DFT results

Within DFT (PBEsol), Al2 Li3 [No. 166] (at the lattice parameters of Li3In2) is found to have a basal-plane ρ_e-ph at 300 K of 16.60 μΩ·cm, a phonon-limited resistivity along the c axis at 300 K of 20.19 μΩ·cm, an EPC constant λ of 0.361 and a conduction-electron mean free path at 300 K of 10.91 nm.
Within DFT (PBEsol), H2 Na2 Pd1 [No. 139] is found to have a basal-plane ρ_e-ph at 300 K of 12.54 μΩ·cm, a phonon-limited resistivity along the c axis at 300 K of 208.7 μΩ·cm, an EPC constant λ of 0.136 and a conduction-electron mean free path at 300 K of 31.07 nm.